Calculated properties

crystal & space group & system & functional & remark & result \\
\hline
In6Sn & R-3 & - & r2SCAN meta-GGA & - & ratio of absorption cross-section to particle volume for a small sphere suspended in water at wavelengths of 400 to 700 nm 4.7 μm²/μm³; ratio of absorption cross-section to particle volume for a small sphere suspended in water at wavelengths of 700 to 1350 nm 1.5 μm²/μm³ \\
MnPdTe4 & P2/m & - & r2SCAN+rVV10 & - & calculated VBM–CBM gap 0.00 eV \\
monoclinic Ag4MnGe2S7 & Cc, #9 & - & r2SCAN meta-GGA & - & net magnetization 0.00 Bohr magnetons per atom \\
iseite (Mn2Mo3O8) & - & - & r2SCAN+U and HSE06 & - & static dielectric constant κ 13.3 \\
orthorhombic NaMnPaS4 & Imma, #74 & - & r2SCAN meta-GGA & - & abs(CQ) for Mn 19.9 MHz; max. NQR freq. (Mn) 5.36 MHz \\
orthorhombic Cs2NpTe3 & Cmcm, #63 & - & r2SCAN+rVV10 & - & cohesive energy Ec 3.53 eV per atom; theoretical density 5.24 g/cm³; formation energy with SOC -1.180 eV per atom \\
rhombohedral CaAl2P2 & R-3m, #166 & - & HSE06 hybrid DFT & - & net magnetization 0.00 Bohr magnetons per atom \\
cubic La4IrGa12 & Im-3m, #229 & - & r2SCAN meta-GGA & - & interband imaginary permittivity ε″ at 3 eV 14; interband imaginary permittivity ε″ at 5 eV 9.3 \\
orthorhombic K2FeF5 & Pnma, #62 & - & r2SCAN+U & - & formation energy -2.92 eV per atom \\
tetragonal La2NiAl4Ge2 & I4/mmm, #139 & (100) facet, film thickness 4.2 Å & DFT-LDA & - & electronic density of states near the Fermi level (within about 0.2 eV) 0.567 states/eV per atom \\
cubic TiFeCoSn & F-43m, #216 & - & DFT (PBEsol) & - & formation energy -0.37 eV per atom \\
Y2Pd4P3 & I-4m2 & - & r2SCAN meta-GGA & - & reflectance at a wavelength of 450 nm 44 %; reflectance at a wavelength of 550 nm 46 %; reflectance at a wavelength of 633 nm 47 %; reflectance at a wavelength of 650 nm 49 % \\
orthorhombic Ag2Ta3TeS6 & Amm2, #38 & - & r2SCAN meta-GGA & - & wavelength of the dip in reflectivity 530 nm; reflectivity at the bottom of the spectral dip 32 % \\
tetragonal BaAg4Al9 & I4/mcm, #140 & - & r2SCAN meta-GGA & - & spectral width of the indefinite-permittivity range 0.00 eV; mean imaginary part of the interband dielectric function from 800 to 2500 nm 64 \\
orthorhombic KNaS & Pnma, #62 & S-site Cl, at the defect's most favorable μ limit & r2SCAN with HSE06 band edges & further charges may be stable & charge-state +1 formation energy (EF at the VB maximum) -2.06 eV; charge-state 0 formation energy (EF at the VB maximum) 1.48 eV \\
monoclinic Au5Ag2 & C2/c, #15 & (001) facet, film thickness 11.2 Å & HSE06 hybrid DFT & - & work function 4.62 eV \\
monoclinic FeC6N6H8O2 & C2/m, #12 & O-site S, 1 in every 4 substituted & HISS & - & calculated HOMO-LUMO gap 4.474 eV; total spin moment per cell 8 Bohr magnetons; highest spin moment of any atom 3.650 Bohr magnetons \\
tetragonal Sr2MgWO6 & I4/m, #87 & Mg-site vacancy, at the defect's most favorable μ limit & r2SCAN with HSE06 band edges & further charges may be stable & formation energy for EF in the middle of the band gap 1.74 eV \\
monoclinic Sr2YTaO6 & P21/c, #14 & O-site vacancy, reduced coordinates (0.18, 0.02, 0.27), position 4e & r2SCAN with HSE06 band edges & further charges may be stable & 0–0 transition energy for hole capture starting from charge state +1 3.50 eV; dFC (hole capture, initial charge state +1) 1.13 eV; average phonon energy for hole capture in charge state +1 51 meV; Huang–Rhys factor (lower bound) for hole capture in the +1 charge state 22.3; classical energy barrier for hole capture by multiphonon emission at charge +1 1.25 eV; vertical emission energy for radiative hole capture by the +1 state 2.38 eV \\
N2O & Pnma & at 4 GPa & DFT-LDA & - & lowest optical phonon frequency at Γ (imaginary shown as negative) 56.36 cm-1 \\
Mg2CdSeS2 & Cmc21 & - & phonons at Γ and the response to a field (r2SCAN+rVV10) & - & total (electronic + ionic) dielectric constant passed to AMSET 7.3; ħω_po 39 meV \\
NdPdBi(110) (F-43m)/lead selenide (110) (Fm-3m) interface, coincidence cell 2 & - & - & r2SCAN+rVV10 & - & W_sep 1.15 J/m²; minimum interfacial distance 2.66 angstrom; potential step due to the interface dipole -0.440 eV \\
orthorhombic Sr2Pd4Ga3 & Cmce, #64 & - & r2SCAN meta-GGA & - & calculated VBM–CBM gap 0.00 eV \\
rhombohedral SrAlF6 & R-3m, #166 & - & r2SCAN meta-GGA & - & formation energy -3.46 eV per atom \\